First-principles data

Within PET-OMAD-S (machine-learned potential), Pd₂CuSn₄ [R3̄m, No. 166] (at 1 GPa) is found to have a frequency of the lowest Γ-point optical mode (negative values denote imaginary frequencies) of 59.88 cm⁻¹.

Within HISS, ZrPt₃Si₂ [P6/mmm, No. 191] (in the ZrCo₃Si₂ lattice) is found to have a frequency of the lowest Γ-point optical mode (negative values denote imaginary frequencies) of -79.73 cm⁻¹.

Within r2SCAN, W₃Rh₅ [Amm2, No. 38] (at 3 GPa) is found to have a frequency of the lowest Γ-point optical mode (negative values denote imaginary frequencies) of 98.23 cm⁻¹.

Within r2SCAN, Nb₂Pd₂LiAg [Amm2, No. 38] (in the Zr₂Pd₂LiAg lattice) is found to have a frequency of the lowest Γ-point optical mode (negative values denote imaginary frequencies) of -91.38 cm⁻¹.

ordered Ge₀.₃₇₅Si₀.₆₂₅ [R3m, No. 160] was studied in HSE06, where its frequency of the lowest Γ-point optical mode (negative values denote imaginary frequencies) equals 64.87 cm⁻¹.

Within PBEsol, PbCd3Se3Te [Pmm2] (-3% biaxial strain in the (010) plane) is found to have a frequency of the lowest Γ-point optical mode (negative values denote imaginary frequencies) of 16.77 cm⁻¹, an average electronic part of the relative permittivity of 7.970 and a directionally averaged long-wavelength refractive index of 2.823.

AsSeI [P2₁/m, No. 11] was studied in HSE06+D3(BJ), where its frequency of the lowest Γ-point optical mode (negative values denote imaginary frequencies) equals 43.66 cm⁻¹.

Within PET-MAD-S 1.6+D3(BJ) (machine-learned potential), ordered AuInSe₁.₅S₀.₅ [Pm, No. 6] is found to have a frequency of the lowest Γ-point optical mode (negative values denote imaginary frequencies) of 28.97 cm⁻¹.

Hf₂CuGe [P4/mmm, No. 123] was studied in HSE06, where its frequency of the lowest Γ-point optical mode (negative values denote imaginary frequencies) equals 92.65 cm⁻¹.

Within r2SCAN, InGa3N3As [P3m1] is found to have a frequency of the lowest Γ-point optical mode (negative values denote imaginary frequencies) of 59.46 cm⁻¹.

Ca₂MgS₃ [P3̄m1, No. 164] was studied in vdW-DF3-opt2, where its frequency of the lowest Γ-point optical mode (negative values denote imaginary frequencies) equals 129.0 cm⁻¹.

LiAl₂NbO₆ [R3, No. 146] was studied in r2SCAN, where its frequency of the lowest Γ-point optical mode (negative values denote imaginary frequencies) equals 233.6 cm⁻¹, its average electronic part of the relative permittivity equals 3.894, its directionally averaged long-wavelength refractive index equals 1.973 and its linear birefringence (e-ray index minus o-ray index) equals -0.091.